Task: estimate the r2SCAN+rVV10 result for La₄SbTeS₂ (Imma, No. 74).
Answer: unscreened plasma energy of the conduction electrons 2.72 eV, lowest unscreened intraband plasma energy over electric-field directions 2.42 eV, ħω of the lowest plasmon 10.92 eV, solar absorptance at zero transmittance 60 %, VLT (10 nm film) 61 % and bandwidth of hyperbolic dispersion 0.00 eV